Computed values

Formula  Symmetry  Theory  Result
GaScN2  P4/mmm  GGA-PBE  unit-cell volume 43.32 Å³; number of atoms in the cell 4
orthorhombic WSb2  Fdd2  MACE-MPA-0 (machine-learned potential)  unit-cell volume (48 atoms) 1127 Å³; volume per atom 23.49 Å³